Calculated properties

Compound; Symmetry; System; Theory; Remark; Result
O8RbS2Sc; P-3m1; CB electrons; HSE06+SOC; -; "maximum PF/τ at 300 K 6.2 ×10¹⁰ W/(m K² s); maximum PF/τ at 600 K 13 ×10¹⁰ W/(m K² s); maximum PF/τ at 900 K 25 ×10¹⁰ W/(m K² s)"
Fr2IrNa2O4; C2/m; -; r²SCAN; -; "distance to the convex hull 6 meV atom⁻¹; ρ 7.25 g cm⁻³; DFT+SOC formation energy -1.346 eV/atom"
O4TaTl3; P6_3; -; r²SCAN; without LO-TO splitting; maximum zone-center phonon frequency (no LO-TO splitting) 830 cm-1
VFe4Co; P4/mmm; -; r²SCAN; -; "average Bader volume per V atom 10.2 Å^3; average Bader volume per Fe atom 12.2 Å^3; average Bader volume per Co atom 12.1 Å^3"